DFT results

| Compound | Space group | Functional | Result |
|---|---|---|---|
| vanadium gallium carbide V3GaC | Cmcm, No. 63 | r²SCAN | rms displacement along one axis at 298 K (V) 0.064 Å; rms displacement along one axis at 298 K (Ga) 0.068 Å; rms displacement along one axis at 298 K (C) 0.065 Å |
| BiSF | Pnma, No. 62 | r2SCAN+rVV10 | rms displacement along one axis at 298 K (Bi) 0.112 Å; rms displacement along one axis at 298 K (S) 0.093 Å; rms displacement along one axis at 298 K (F) 0.116 Å |
| SrHf4(PO4)6 | R-3, No. 148 | r²SCAN | rms displacement along one axis at 298 K (Sr) 0.175 Å; rms displacement along one axis at 298 K (Hf) 0.068 Å; rms displacement along one axis at 298 K (P) 0.074 Å; rms displacement along one axis at 298 K (O) 0.115 Å |
| T′-La2CuO4 | I4/mmm, No. 139 | r²SCAN | rms displacement along one axis at 298 K (La) 0.066 Å; rms displacement along one axis at 298 K (Cu) 0.071 Å; rms displacement along one axis at 298 K (O) 0.086 Å |
| Na2Tl2B10O17 | C2/c | r²SCAN | rms displacement along one axis at 298 K (Na) 0.135 Å; rms displacement along one axis at 298 K (Tl) 0.186 Å; rms displacement along one axis at 298 K (B) 0.106 Å; rms displacement along one axis at 298 K (O) 0.128 Å |
| Mg6Se5S | C2/m, No. 12 | r²SCAN | rms displacement along one axis at 298 K (Mg) 0.104 Å; rms displacement along one axis at 298 K (Se) 0.086 Å; rms displacement along one axis at 298 K (S) 0.088 Å |
| europium aluminum selenide EuAl2Se4 | Cccm, No. 66 | r2SCAN+rVV10 | rms displacement along one axis at 298 K (Eu) 0.115 Å; rms displacement along one axis at 298 K (Al) 0.101 Å; rms displacement along one axis at 298 K (Se) 0.102 Å |
| orthorhombic NaTaO3 | Pnma | r²SCAN | rms displacement along one axis at 298 K (Na) 0.117 Å; rms displacement along one axis at 298 K (Ta) 0.061 Å; rms displacement along one axis at 298 K (O) 0.085 Å |